Simulation summary

## L12 ThIn₃
Eliashberg theory (on r2SCAN's linear response, with PBEsol's spin-orbit correction) results
electronic heat capacity coefficient calculated with r2SCAN, after any correction for spin-orbit interaction: 6.32 mJ/(mol K²)
superconducting transition temperature from anisotropic Eliashberg theory in r2SCAN, including any correction for spin-orbit coupling: 0.0 K
r2SCAN electron-phonon coupling constant λ including any spin-orbit correction: 0.36
r2SCAN superconducting transition temperature from isotropic Eliashberg theory including any spin-orbit correction: 0.0 K
λ⟨ω²⟩: 45.6 meV²
α²F-weighted log-average phonon energy from r2SCAN, including any correction for SOC: 9.9 meV

## Ru2B3 in P63/mmc, spin-orbit: if heavy
r2SCAN with the coupling to phonons results
electronic heat capacity coefficient calculated with r2SCAN, after any correction for spin-orbit interaction: 2.45 mJ/(mol K²)

## L12 YPt₃
Eliashberg theory (on r2SCAN's linear response, with PBEsol's spin-orbit correction) results
electronic heat capacity coefficient calculated with r2SCAN, after any correction for spin-orbit interaction: 8.65 mJ/(mol K²)
superconducting transition temperature from anisotropic Eliashberg theory in r2SCAN, including any correction for spin-orbit coupling: 0.0 K
electron-phonon coupling constant: 0.29
superconducting critical temperature T_c from the isotropic Eliashberg equations: 0.0 K
electron–phonon coupling constant times mean square phonon energy (r2SCAN, including any spin–orbit correction): 47 meV²
α²F-weighted log-average phonon energy from r2SCAN, including any correction for SOC: 11.3 meV

## tetragonal Nb₄N₃
r2SCAN with the coupling to phonons results
electronic heat capacity coefficient calculated with r2SCAN, after any correction for spin-orbit interaction: 10.97 mJ/(mol K²)

## rhombohedral Ti₈C₃N₄ in R3̄m, spin-orbit: if heavy
r2SCAN with the coupling to phonons results
electronic heat capacity coefficient calculated with r2SCAN, after any correction for spin-orbit interaction: 11.96 mJ/(mol K²)

## rhombohedral SrSn₃ in R3̄m
Eliashberg theory (on r2SCAN's linear response, with PBEsol's spin-orbit correction) results
electronic heat capacity coefficient calculated with r2SCAN, after any correction for spin-orbit interaction: 6.69 mJ/(mol K²)
superconducting transition temperature from anisotropic Eliashberg theory in r2SCAN, including any correction for spin-orbit coupling: 2.5 K
electron-phonon coupling constant: 0.74
superconducting critical temperature T_c from the isotropic Eliashberg equations: 2.5 K
r2SCAN pairing gap variation over the Fermi surface, with spin-orbit correction if any: 23 %
defect-free London length λ_L calculated with r2SCAN, including the spin-orbit correction if any: 83 nm

## MgZn2-type ZrTc₂, spin-orbit: if heavy
r2SCAN with the coupling to phonons results
electronic heat capacity coefficient calculated with r2SCAN, after any correction for spin-orbit interaction: 13.37 mJ/(mol K²)

## rhombohedral HgPb₄ in R3̄m
Eliashberg theory (on r2SCAN's linear response, with PBEsol's spin-orbit correction) results
electronic heat capacity coefficient calculated with r2SCAN, after any correction for spin-orbit interaction: 29.43 mJ/(mol K²)
superconducting transition temperature from anisotropic Eliashberg theory in r2SCAN, including any correction for spin-orbit coupling: 8.7 K
electron-phonon coupling constant: 3.61
r2SCAN superconducting transition temperature from isotropic Eliashberg theory including any spin-orbit correction: 8.5 K
r2SCAN pairing gap variation over the Fermi surface, with spin-orbit correction if any: 12 %
defect-free London length λ_L calculated with r2SCAN, including the spin-orbit correction if any: 59 nm

## trigonal Nb₃W₂Mo₄ in P3̄m1
Eliashberg theory (on r2SCAN's linear response, with PBEsol's spin-orbit correction) results
electronic heat capacity coefficient calculated with r2SCAN, after any correction for spin-orbit interaction: 11.75 mJ/(mol K²)
superconducting transition temperature from anisotropic Eliashberg theory in r2SCAN, including any correction for spin-orbit coupling: 0.0 K
electron-phonon coupling constant: 0.24
superconducting critical temperature T_c from the isotropic Eliashberg equations: 0.0 K
electron–phonon coupling constant times mean square phonon energy (r2SCAN, including any spin–orbit correction): 134 meV²
α²F-weighted log-average phonon energy from r2SCAN, including any correction for SOC: 21.4 meV

## tetragonal W₃B₂ in P4/mbm
Eliashberg theory (on r2SCAN's linear response, with PBEsol's spin-orbit correction) results
electronic heat capacity coefficient calculated with r2SCAN, after any correction for spin-orbit interaction: 8.66 mJ/(mol K²)
superconducting transition temperature from anisotropic Eliashberg theory in r2SCAN, including any correction for spin-orbit coupling: 7.2 K
electron-phonon coupling constant: 0.75
r2SCAN superconducting transition temperature from isotropic Eliashberg theory including any spin-orbit correction: 7.0 K
r2SCAN pairing gap variation over the Fermi surface, with spin-orbit correction if any: 22 %
defect-free London length λ_L calculated with r2SCAN, including the spin-orbit correction if any: 46 nm

## Pd2Ga3Ge in P-4m2, spin-orbit: if heavy
r2SCAN with the coupling to phonons results
electronic heat capacity coefficient calculated with r2SCAN, after any correction for spin-orbit interaction: 7.78 mJ/(mol K²)

## hexagonal Mg₄Al₃ in P6/mmm
r2SCAN with the coupling to phonons results
electronic heat capacity coefficient calculated with r2SCAN, after any correction for spin-orbit interaction: 10.47 mJ/(mol K²)